ZnRb2H4 [Pnma], Rb self-interstitial (Rb(i)), reservoirs: phases into which the host would decompose by r²SCAN with HSE06 band edges (remark: further charges may be stable) → formation energy with Fermi level at valence band top (charge +1) -1.24 eV
ordered GeSe0.75S0.25 [Pmn2_1], Ga-for-Ge substitution (Ga(Ge)) by r²SCAN, against HSE06's band edges → defect's donor level, below the conduction-band bottom 1.04 eV, defect's deepest level, from the nearer band edge 0.27 eV, defect's acceptor level, above the valence-band top 0.27 eV, defect's classical barrier to capture 2.15 eV, peak energy of the acceptor's emission 0.82 eV
Be2YRbF8 [C2/m] by r²SCAN → volume 16.2 Å³/atom
PdSi deposited on GaN (000-1) by r²SCAN with HSE06 band edges (remark: this method failed its lab check) → electron barrier 1.29 eV, hole barrier 1.86 eV
GaIrTaLi [F-43m] by PET-OMat-S (machine-learned potential) → lowest optical phonon at the zone centre (negative if imaginary) 167.2 cm⁻¹, mean lattice thermal conductivity at 300 K 20.19 W/(m K), mean lattice thermal conductivity at 300 K with a single isotope of each element 20.65 W/(m K)
orthorhombic perovskite ZrCaS3, hole transport by HSE06 + spin-orbit coupling → highest power factor over relaxation time (with a coefficient of at least 100 microvolt per K, 300 K) 4.2 ×10¹⁰ W/(m K² s), highest power factor over relaxation time (with a coefficient of at least 100 microvolt per K, 600 K) 23 ×10¹⁰ W/(m K² s)
rhombohedral CdCl2 (0001)/hexagonal TlInS2 (0001) heterointerface by r²SCAN+rVV10 with HSE06 band edges → valence offset (film less substrate) -4.57 eV, conduction offset (film less substrate) -0.497 eV
Ir2AlSr6O12 [C2/m] by r²SCAN → calculated band gap with spin-orbit coupling 0.00 eV
Eu3Al2P4 [C2/c], (101) surface, ending in Al over P by r²SCAN → surface energy 0.65 J/m2
NbRh [P4/mmm], +2.4% shear strain between [100] and [001] by r²SCAN → lowest optical phonon at the zone centre (negative if imaginary) 150.9 cm⁻¹
AlPtRuMg [F-43m] by r²SCAN → interband ε2 (3 eV) 8.4, interband ε2 (5 eV) 6.4
MnMg2AsO6 [P1] by r²SCAN+U → bulk over shear modulus 1.78, longitudinal sound speed 8.18 km/s, transverse sound speed 4.64 km/s, mean sound speed 5.16 km/s, Debye temperature 718 K, minimum lattice thermal conductivity 2.1 W/(m K)
W2Fe2Ca3O12 [R3m] by r²SCAN+U → net magnetic moment 0.00 μB/atom
PdMg4Y [Pmma] by MS2 → volume 22.2 Å³/atom
ordered CsSe0.5S0.5 [P2_1/c] by r²SCAN+rVV10 → net magnetic moment 0.00 μB/atom
NOF6B [P1] by r²SCAN+rVV10 → density 2.60 g/cm³, energy above competing phases 59 meV/atom, cohesive energy 3.81 eV/atom